Simulation summary

Q: What does r2SCAN+U give for SrCoSeO₆ in #5?
A: The magnetization is 0.11 T.

Task: estimate the r2SCAN+rVV10 result for C₂₄H₂₂I₆S₆ in #2.
Answer: energy above the convex hull 130 meV per atom, cohesive energy per atom 4.54 eV per atom, ρ_calc 2.42 g/cc and formation energy with SOC 0.009 eV per atom

Task: estimate the r2SCAN meta-GGA result for calcium pyroniobate (Ca₂Nb₂O₇) in #12.
Answer: average QTAIM atomic volume of Ca 12.3 Å^3, average QTAIM atomic volume of Nb 10.8 Å^3 and average QTAIM atomic volume of O 18.5 Å^3

Task: estimate the HSE06 hybrid DFT result for Nb₄SbS₈ in #194.
Answer: theoretical E_g^SOC 0.00 eV

Task: estimate the r2SCAN meta-GGA result for SnPb₅S₃Se₃ in #8.
Answer: formation enthalpy -0.62 eV per atom

Q: What does r2SCAN+U give for W7O18(PO4)2 in P321 (remark: without LO-TO splitting)?
A: The highest optical phonon frequency at Γ is 1339 1/cm.

Task: estimate the r2SCAN meta-GGA result for RbMgSb in #129.
Answer: formation enthalpy -0.74 eV per atom

Task: estimate the r2SCAN+rVV10 result for C24H32N2O4 in P-1.
Answer: average QTAIM atomic volume of C 8.7 Å^3, average QTAIM atomic volume of H 6.3 Å^3, average QTAIM atomic volume of O 17.5 Å^3 and average QTAIM atomic volume of N 11.4 Å^3

Task: estimate the r2SCAN meta-GGA result for CuSnF₆ in #15.
Answer: net magnetization 0.12 Bohr magnetons per atom

Q: What does r2SCAN meta-GGA give for MoNiP(10-10) surface in #189 (outermost layer Mo, subsurface P)?
A: The average surface stress (f_xx + f_yy)/2 (positive in tension) is 3.4 N/m.

Task: estimate the r2SCANh result for Na₂Ga₂Te₃ in #155.
Answer: cell volume per atom 30.4 Å3/atom

Q: What does r2SCAN meta-GGA give for Ca₂Ag₅ in #72?
A: The CIE L* is 90, the CIELAB a* (+ red, − green) is -1, the b* value is 9 and the C* is 9.

Q: What does DFT (PBEsol) give for Tl₂NaIrF₆ in #225?
A: The Poisson's ratio (Voigt–Reuss–Hill average) is 0.349, the speed of sound (longitudinal, polycrystalline) is 3.036 km s⁻¹, the shear sound speed (polycrystalline) is 1.464 km s⁻¹ and the Θ_D (elastic) is 197.0 K.

Q: What does r2SCAN+rVV10 give for hexagonal CaP (10-10)/tetragonal CuGaS₂ (101)?
A: The ideal work of separation is 1.16 J/m², the shortest interatomic distance across the interface is 2.17 angstrom and the interfacial dipole energy is -2.41 eV.

Q: What does r2SCAN meta-GGA give for Ca4PtN in C2/c?
A: The C11 is 88.3 GPa, the C12 is 25.2 GPa, the C13 is 44.4 GPa, the C22 is 76.3 GPa, the C23 is 27.1 GPa and the C33 is 84.5 GPa.

Task: estimate the r2SCAN with HSE06 band edges result for interstitial oxygen (Oᵢ) in Ba₂Y₂O₅ in #12 (remark: further charges may be stable).
Answer: emission FWHM at 300 K for electron capture in charge state -1 0.78 eV